{"formula": "Al2TeO6", "sg": "P4_2/mnm", "xc": "HSE06 hybrid DFT", "theoretical least direct gap [eV]": 4.41, "theoretical band gap with spin-orbit coupling [eV]": 4.41, "density [g/cm³]": 5.35, "energy above competing phases [meV/atom]": -124}
{"formula": "RbNpSn2Br8", "sg": "P2/m", "xc": "r2SCAN+U", "net moment [μB/atom]": 0.3}
{"formula": "AlSiS", "sg": "R-3m", "xc": "r2SCAN+rVV10", "shear modulus [GPa]": 26.6, "Young's modulus [GPa]": 66.3, "Poisson ratio": 0.25, "density [g/cm³]": 2.25, "hydrostatic bulk modulus [GPa]": 36.4, "universal anisotropy index": 2.6}
{"formula": "La2RuPt3Si4", "sg": "P-4m2", "xc": "r2SCAN meta-GGA", "energy of formation [eV/atom]": -1.2}
{"formula": "Yb7Ni4Sn13", "sg": "P4/m", "xc": "r2SCAN meta-GGA", "elastic constant (C11) [GPa]": 120, "elastic constant (C12) [GPa]": 50.3, "elastic constant (C13) [GPa]": 37.1, "elastic constant (C33) [GPa]": 125, "elastic constant (C44) [GPa]": 31.5, "elastic constant (C66) [GPa]": 31.9}
{"formula": "Ba2Mg3Al", "sg": "R-3m", "xc": "r2SCAN meta-GGA", "states at the Fermi level [per eV per atom]": 0.83}
{"formula": "GaAl7N8", "sg": "Cm", "case": "N vacancy, site 4b at 0.15 0.25 0.17", "xc": "DD-RSH-CAM", "transition level above valence band (0/-1) [eV]": 5.12, "transition level below conduction band (0/-1) [eV]": 0.93, "transition level above valence band (-1/-2) [eV]": 5.80, "transition level below conduction band (-1/-2) [eV]": 0.25}
{"formula": "film of HfO2(111) [Fm-3m] (distorted by relaxation) on NbN(100) [Fm-3m]", "xc": "r2SCAN+rVV10", "remark": "this method missed its lab check", "static permittivity of the film's bulk crystal along the normal": 31.9, "electronic permittivity of the film's bulk crystal along the normal": 4.93}
{"formula": "Mg2CoSn", "sg": "P6_3/mmc", "case": "-1% uniaxial deformation along [11-20]", "xc": "SevenNet-0 (machine-learned potential)", "energy relative to the unstrained cell [meV/atom]": 0.399, "uniaxial stress, positive in tension [GPa]": -0.696}
{"formula": "Ca4AsSe2I", "sg": "P2/m", "xc": "r2SCAN+rVV10 shifted to the HSE06 gap", "theoretical onset above band gap [eV]": 0.42, "onset of direct absorption at 10 per μm [eV]": 2.93, "direct absorption at 589 nm [per μm]": 1.0, "efficiency of an ideal solar cell 0.5 μm thick by direct absorption [%]": 21.8}
{"formula": "Hf2AlC", "sg": "R-3m", "case": "in the Hf2GaC lattice", "xc": "PET-OMat-S (machine-learned potential)", "lowest optical phonon at the zone centre (negative if imaginary) [cm⁻¹]": 130.4}
{"formula": "NbSeS", "sg": "P-6m2", "xc": "r2SCAN+rVV10", "field gradient Vzz (Se) [×10²¹ V/m²]": -5.09, "field gradient's asymmetry (Se)": 0.00, "field gradient Vzz (S) [×10²¹ V/m²]": -3.62, "field gradient's asymmetry (S)": 0.00, "quadrupole coupling size (S) [MHz]": 6.07, "highest NQR line (S) [MHz]": 3.04}
{"formula": "PdClF2", "sg": "P1", "xc": "r2SCAN meta-GGA", "mean Bader basin volume (Pd) [Å³]": 12.9, "mean Bader basin volume (Cl) [Å³]": 22.6, "mean Bader basin volume (F) [Å³]": 13.5}
{"formula": "RuSb4", "sg": "C2/m", "xc": "r2SCAN meta-GGA", "bulk modulus [GPa]": 85}
{"formula": "C14H10N4", "sg": "P-1", "xc": "r2SCAN+rVV10", "bulk modulus [GPa]": 18}
{"formula": "SiC", "sg": "P6_3mc", "xc": "r2SCAN meta-GGA", "largest shear thickness coupling k2 [%]": 0.0, "largest clamped film e31f [C/m²]": 0.02, "largest harvesting figure [GPa]": 0}
{"formula": "Pt7Ni4", "sg": "P-1", "case": "under biaxial strain of -2% in the (010) plane", "xc": "PBEsol+DMFT", "largest lasting moment of a d shell in the paramagnet [μB]": 0.360, "largest instantaneous moment of a d shell [μB]": 1.055, "mass enhancement of the quasiparticles": 1.572}
{"formula": "Ba2SrYSe4", "sg": "P2/m", "xc": "r2SCAN+rVV10", "shear modulus [GPa]": 30.9, "Young's modulus [GPa]": 77.3, "Poisson ratio": 0.25, "density [g/cm³]": 5.19, "hydrostatic bulk modulus [GPa]": 51.9, "universal anisotropy index": 1.3}
{"formula": "Sc(NH3)Cl3", "sg": "P-1", "xc": "r2SCAN meta-GGA", "net moment [μB/atom]": 0.0}
{"formula": "KAgHfTe2Se", "sg": "P2_1/m", "case": "silver-site terbium, Δμ at the growth limit of lowest defect ΔH_f", "xc": "r2SCAN+rVV10 with HSE06 band edges", "remark": "further charges may be stable", "formation energy with Fermi level in mid gap [eV]": 2.36}
{"formula": "1L SnSe contacted by 1T-TaSe2", "xc": "r2SCAN+rVV10", "unrelaxed work of separation [J/m²]": 0.385, "spacing [Å]": 3.128, "work function of the contact [eV]": 4.840}
{"formula": "FeOsO4", "sg": "I4_1md", "xc": "r2SCAN+U", "mean phonon frequency (Fe) [cm-1]": 233, "mean phonon frequency (Os) [cm-1]": 194, "mean phonon frequency (O) [cm-1]": 467}
{"formula": "ZrTi2O6", "sg": "P1", "xc": "r2SCAN meta-GGA", "largest Pockels coefficient [pm/V]": 4.14, "largest n3r [pm/V]": 57.6, "largest n3r over the permittivity along the field [pm/V]": 0.95}
{"formula": "CaYAlSiO6", "sg": "Pc", "xc": "DD-RSH-CAM with spin-orbit coupling", "theoretical band gap [eV]": 8.4}